Computed values

Compound	Space group	Functional	Result
hexagonal SrAu$_{5}$	P6/mmm	PET-OMat-S (machine-learned potential)	unit-cell volume 131.5 Å³; number of formula units Z 1
tetragonal FeCoPd$_{2}$	I4/mmm	PET-OMat-S (machine-learned potential)	unit-cell volume (Z = 2) 108.4 Å³; volume per atom 13.55 Å³
Li₂RbBiI₆	Fm-3m	SevenNet-0 (machine-learned potential)	unit-cell volume (40 atoms) 2128 Å³
Na2AgSb	Cmcm	r2SCAN+rVV10	unit-cell volume 410.9 Å³; number of atoms in the cell 16; volume per atom 25.68 Å³
orthorhombic SrNi$_{3}$Ir$_{2}$	Cmcm	r2SCAN	unit-cell volume (24 atoms) 404.2 Å³
orthorhombic CsNbB$_{2}$O$_{6}$	Pmn2$_{1}$	r2SCAN+D3	unit-cell volume 291.6 Å³; number of atoms in the cell 20
tetragonal LaCu$_{2}$Sn$_{2}$	I4/mmm	r2SCAN	unit-cell volume 217.4 Å³; number of atoms in the cell 10
cubic TiNiPtAl	F$\bar{4}$3m	r2SCAN-L	unit-cell volume 224.6 Å³; number of formula units Z 4; volume per atom 14.04 Å³
monoclinic Fe$_{3}$Co$_{6}$Ni$_{2}$Pd$_{4}$	Cm	MACE-MPA-0 (machine-learned potential)	unit-cell volume (30 atoms) 377.8 Å³
CdInAlSe3Te	P1	r2SCAN	unit-cell volume 204.9 Å³; number of atoms in the cell 7
trigonal HgAs$_{2}$O$_{6}$	P$\bar{3}$1m	PET-OMAD-S (machine-learned potential)	unit-cell volume (9 atoms) 105.3 Å³; volume per atom 11.70 Å³
orthorhombic CaZn$_{2}$O$_{3}$	Immm	PBEsol	unit-cell volume (Z = 2) 136.8 Å³
orthorhombic Pd$_{3}$Pt$_{5}$	Amm2	PBEsol	unit-cell volume (Z = 2) 238.4 Å³
Cu2Ga2SeS3	C2	HSE06	unit-cell volume 315.2 Å³; number of atoms in the cell 16
Cs2Cd3OS3	C2	r2SCANh	unit-cell volume 1015 Å³; number of atoms in the cell 36
monoclinic HgIn$_{4}$Te$_{3}$	P2/c	r2SCAN	unit-cell volume 481.1 Å³; number of formula units Z 2; volume per atom 30.07 Å³
tetragonal BaPbSn$_{2}$O$_{6}$	P4/mmm	SevenNet-0 (machine-learned potential)	unit-cell volume (10 atoms) 143.8 Å³
tetragonal K$_{4}$TeAt$_{2}$	I4/mmm	r2SCAN	unit-cell volume 635.0 Å³; number of formula units Z 2
rhombohedral Y$_{2}$ScAlN$_{4}$	R$\bar{3}$m	r2SCAN	unit-cell volume (hexagonal axes) 293.2 Å³; number of atoms in the cell 24
orthorhombic ThMgAl	Imma	r2SCAN	unit-cell volume (Z = 4) 283.6 Å³
Ti2TaWN4	P-6m2	r2SCAN	unit-cell volume 80.72 Å³; number of atoms in the cell 8
trigonal La$_{4}$C	P31m	r2SCAN	unit-cell volume 471.4 Å³; number of formula units Z 3
orthorhombic Cs$_{3}$Rb$_{2}$Na$_{3}$Br$_{8}$	Pmmm	r2SCAN+rVV10	unit-cell volume 578.6 Å³; number of atoms in the cell 16
monoclinic IrCo$_{2}$Cu$_{2}$Al$_{5}$	C2/m	r2SCAN	unit-cell volume 268.2 Å³; number of formula units Z 2